{"formula": "Tl2In3At5", "sg": "C2/m", "xc": "r²SCAN+rVV10", "Tl 6s orbital occupancy per atom": 2.0, "centre of gravity of the occupied Tl 6s states with respect to the top of the valence band [eV]": -5.23, "Tl 6p orbital occupancy per atom": 1.0, "centre of gravity of the occupied Tl 6p states with respect to the top of the valence band [eV]": -3.68, "In 5s orbital occupancy per atom": 1.9, "centre of gravity of the occupied In 5s states with respect to the top of the valence band [eV]": -3.53}